Formula, Space group, Method, Cell volume [Å³], Number of formula units Z
1T-TiS2, P-3m1, DFT (LDA), 52.01, 1